According to PBEsol, InGa6N4Sb3 (space group Cm) has a cell volume (Z = 2) of 505.4 Å³.
According to MACE-MPA-0 (machine-learned potential), CaAl2Si2-type BaCd2As2 (space group P-3m1) has a volume of the unit cell (Z = 1) of 141.7 Å³.
At the r²SCAN level, Pt8Sb (space group P-3m1) shows a cell volume V of 570.6 Å³, a number of formula units Z of 4 and a volume per atom of 15.85 Å³.
At the PBEsol level, Sc5AlN6 (space group C2/m) shows a unit cell volume of 256.9 Å³ and a number of atoms in the cell of 24.